DFT results

[r2SCAN] tetragonal BaMn2AsP (I4mm, No. 107): mean electron effective mass = 0.36 m_e
[PBEsol] monoclinic Mg2BeS3 (Cc, No. 9): lowest optical phonon at the zone centre (negative if imaginary) = 92.06 cm⁻¹, mean electronic relative permittivity = 4.599, long-wavelength refractive index (mean over directions) = 2.145
[r2SCAN with HSE06 band edges] orthorhombic AGS (AgGaS2) (Pna21, No. 33), interstitial Ag (Ag_i), in the growth that favours it most: formation energy with Fermi level in mid gap = 1.04 eV
[r2SCAN+rVV10] Tl3AgS2 (C2/m): hole mass (at 19° from c) = 0.33 m_e, hole mass (along b) = 1.6 m_e, hole mass (at 19° from the normal to the bc plane) = 2.0 m_e
[r2SCAN] rhombohedral Rb3CeAc3O8 (R-3m, No. 166): distance to the next valence band = 0.00 eV
[r2SCAN] tetragonal Mo4GaB4 (P-4m2, No. 115): volume = 10.7 Å³/atom
[r2SCAN] tetragonal Mg4TaRh5 (P4/mmm, No. 123): elastic constant (C11) = 219 GPa, elastic constant (C12) = 111 GPa, elastic constant (C13) = 96.7 GPa, elastic constant (C33) = 208 GPa, elastic constant (C44) = 74.7 GPa, elastic constant (C66) = 87.8 GPa
[r2SCAN] orthorhombic Mg8Ag2In (Imm2, No. 44): formation energy = -0.10 eV/atom
[r2SCAN] tetragonal Ba3Y2O5Br2 (I4/mmm, No. 139): energy above hull = 10 meV/atom, cohesive energy = 5.82 eV/atom, density = 5.40 g/cm³
[r2SCAN with HSE06 band edges] Sr2BiScO6 (P21/c), Sn on Bi's site: transition level above valence band (0/-1) = 1.00 eV, transition level below conduction band (0/-1) = 2.71 eV
[HSE06] monoclinic C12H14Br2N2Zn (C2/c, No. 15): theoretical least direct gap = 5.11 eV, theoretical band gap with spin-orbit coupling = 4.93 eV
[r2SCAN] Ni3Pt (I4/mmm) (remark: metallic, and in good metals electrons carry most of the heat): electronic thermal conductivity by Wiedemann Franz at 300 K (PBEsol) = 200 W/(m K), bulk over shear modulus = 2.41, longitudinal sound speed = 5.17 km/s, transverse sound speed = 2.67 km/s, mean sound speed = 2.99 km/s, Debye temperature = 391 K, minimum lattice thermal conductivity = 1.1 W/(m K)
[HSE06] orthorhombic KCuZrS3 (Cmcm, No. 63), N-for-S substitution (NS), site 8f at 0 0.38 0.55: transition level above valence band (0/-1) = 0.01 eV, transition level below conduction band (0/-1) = 1.48 eV
[r2SCAN] tetragonal CaTi4Rh5 (P4/mmm, No. 123): plasma frequency = 3.01 eV, rms Fermi velocity = 2.72 ×10⁵ m/s, resistivity times mean free path = 16.5 ×10⁻¹⁶ Ω m², lowest plasma frequency = 1.53 eV, highest plasma frequency = 3.52 eV, resistivity times mean free path along best axis = 12.1 ×10⁻¹⁶ Ω m²
[r2SCAN] monoclinic ScZr4Ru (C2/m, No. 12): elastic constant (C44) = 51.8 GPa, elastic constant (C55) = 46.4 GPa, elastic constant (C66) = 44.5 GPa, elastic constant (C15) = 6.6 GPa, elastic constant (C25) = -1.7 GPa, elastic constant (C35) = -8.7 GPa
[r2SCAN+rVV10] monoclinic Cs2La2HfS6 (C2/m, No. 12): volume = 32.1 Å³/atom
[r2SCAN] rhombohedral ordered Mg0.2Cd0.4Zn0.4O (R3m, No. 160) (remark: without LO-TO splitting): highest zone-center phonon frequency = 629 cm-1
[r2SCAN] tetragonal Sc5Ni4Cu (P4/mmm, No. 123): bulk modulus = 112 GPa
[r2SCAN shifted to the HSE06 gap] rhombohedral Ba3InRhO6 (R-3c, No. 167): onset of direct absorption at 1 per μm = 3.89 eV, theoretical onset above band gap = 0.47 eV, onset of direct absorption at 10 per μm = 4.78 eV, direct absorption at 589 nm = 0.00 per μm, efficiency of an ideal solar cell 0.5 μm thick by direct absorption = 0.1 %
[r2SCAN+rVV10] triclinic NH4(C2HO4)(C2H2O4)·2H2O (P-1, No. 2): electron density of states mass = 8.8 m_e, effective density of conduction states at 300 K = 6.5e+20 per cm³, distance to the next conduction band = 0.30 eV, hole mass = 17 m_e, hole density of states mass = 11 m_e, effective density of valence states at 300 K = 9.5e+20 per cm³
[r2SCAN+rVV10] orthorhombic CuTiSn2Se5 (Cmc21, No. 36): nearest neighbours (Cu–Se) = 2.36 Å, nearest neighbours (Ti–Se) = 2.53 Å, nearest neighbours (Sn–Se) = 2.68 Å
[r2SCAN] KLi2PS4 (I-42m): mean electron effective mass = 0.63 m_e
[r2SCAN] orthorhombic CaAu6Zn6 (Immm, No. 71) (remark: metallic, and in good metals electrons carry most of the heat): bulk over shear modulus = 4.34, longitudinal sound speed = 3.40 km/s, transverse sound speed = 1.43 km/s, mean sound speed = 1.61 km/s, Debye temperature = 188 K, minimum lattice thermal conductivity = 0.53 W/(m K)
[MS-B86bl] orthorhombic PdCuGaO4 (Imma, No. 74), neutral Cu-on-Pd antisite defect (CuPd), 28-atom cell: net spin moment of the cell = 3 μB, largest spin moment on one atom = 0.787 μB
[Boltzmann equation in r2SCAN, with Ga's mass set to 204] orthorhombic Pr3GaSe2 (Immm, No. 71), temperature: 300, mass of: Ga, mass: 204.0: mean width of the phonons, as a share of their frequency, at 300 K by the Boltzmann equation in r2SCAN, with one element's mass changed = 0.54 %, share of the lattice thermal conductivity that is tunnelling between modes at 300 K by the Boltzmann equation in r2SCAN, with one element's mass changed = 0.58 %, share of the heat-carrying phonons' scattering that is by four-phonon collisions at 300 K by the Boltzmann equation in r2SCAN, with one element's mass changed = 9.5 %, free path beyond which half of the heat is carried at 300 K by the Boltzmann equation in r2SCAN, with one element's mass changed = 58.6 nm
[r2SCAN] orthorhombic SrIrIn4 (Pmma, No. 51), In–Ir exchange defect, charge: 0: energy to exchange two nearby atoms = 2.23 eV
[r2SCAN] hexagonal CaRh3SnGe (P-6m2, No. 187): mean Bader basin volume (Ca) = 14.4 Å³, mean Bader basin volume (Rh) = 20.9 Å³, mean Bader basin volume (Sn) = 18.1 Å³, mean Bader basin volume (Ge) = 15.4 Å³
[rev-vdW-DF2] orthorhombic NiSn2Pb2 (Immm, No. 71): theoretical band gap = 0.00 eV
[SCAN] C40 vanadium disilicide: spin moment of V = 0.28 μB
[r2SCAN] Rh5ZnB2 (Immm): quadrupole coupling size (B) = 0.429 MHz, highest NQR line (B) = 0.215 MHz
[PBEsol] Ba3Sc4O9 (R-3): volume = 14.1 Å³/atom
[HSE06] orthorhombic Sr3PbO4 (Amm2, No. 38) (remark: doubtful: it includes the strain energy of another functional's geometry): formation energy = -2.31 eV/atom